Calculated properties

orthorhombic BaO4Sr3 (space group Cmmm, No. 65), temperature: 300, mass of: Ba, mass: 87.6
functional: Boltzmann equation in r2SCAN, with Ba's mass set to 87.6
share of κ_lat due to interband phonon tunnelling at 300 K (r2SCAN, Boltzmann equation, mass substitution on one element): 8.00 %
four-phonon contribution to the total scattering rate of heat-carrying phonons at 300 K with one element's mass modified (BTE, r2SCAN): 12.0 %
phonon mean free path at 50% cumulative lattice thermal conductivity at 300 K (BTE, r2SCAN, one element's mass changed): 28.8 nm
κL along a at 300 K (BTE, r2SCAN, one element's mass modified): 4.85 W/mK
κL along b at 300 K (r2SCAN, phonon BTE, modified mass for one element): 4.52 W/mK
κL along c at 300 K (r2SCAN BTE, mass of one atomic species changed): 5.01 W/mK

arsenopyrite-type RuSbTe (space group P21/c), temperature: 300, mass of: Te, mass: 64.0
functional: Boltzmann equation in r2SCAN, with Te's mass set to 64
share of κ_lat due to interband phonon tunnelling at 300 K (r2SCAN, Boltzmann equation, mass substitution on one element): 0.51 %
four-phonon contribution to the total scattering rate of heat-carrying phonons at 300 K with one element's mass modified (BTE, r2SCAN): 2.8 %
phonon mean free path at 50% cumulative lattice thermal conductivity at 300 K (BTE, r2SCAN, one element's mass changed): 87.3 nm
κL along a at 300 K (BTE, r2SCAN, one element's mass modified): 16.98 W/mK
κL along b at 300 K (r2SCAN, phonon BTE, modified mass for one element): 17.44 W/mK
κL along c at 300 K (r2SCAN BTE, mass of one atomic species changed): 17.79 W/mK

chalcopyrite AlLiTe2, temperature: 300, mass of: Li, mass: 64.0
functional: Boltzmann equation in r2SCAN+rVV10, with Li's mass set to 64
share of κ_lat due to interband phonon tunnelling at 300 K (r2SCAN, Boltzmann equation, mass substitution on one element): 2.20 %
four-phonon contribution to the total scattering rate of heat-carrying phonons at 300 K with one element's mass modified (BTE, r2SCAN): 14.4 %
phonon mean free path at 50% cumulative lattice thermal conductivity at 300 K (BTE, r2SCAN, one element's mass changed): 79.4 nm
κL along a at 300 K (BTE, r2SCAN, one element's mass modified): 3.42 W/mK
κL along b at 300 K (r2SCAN, phonon BTE, modified mass for one element): 3.42 W/mK
κL along c at 300 K (r2SCAN BTE, mass of one atomic species changed): 4.08 W/mK

chalcopyrite ZnGeP2 (space group I-42d), temperature: 300, mass of: Ge, mass: 28.1
functional: Boltzmann equation in r2SCAN, with Ge's mass set to 28.1
share of κ_lat due to interband phonon tunnelling at 300 K (r2SCAN, Boltzmann equation, mass substitution on one element): 1.00 %
four-phonon contribution to the total scattering rate of heat-carrying phonons at 300 K with one element's mass modified (BTE, r2SCAN): 6.0 %
phonon mean free path at 50% cumulative lattice thermal conductivity at 300 K (BTE, r2SCAN, one element's mass changed): 684.1 nm
κL along a at 300 K (BTE, r2SCAN, one element's mass modified): 28.51 W/mK
κL along b at 300 K (r2SCAN, phonon BTE, modified mass for one element): 28.51 W/mK
κL along c at 300 K (r2SCAN BTE, mass of one atomic species changed): 29.90 W/mK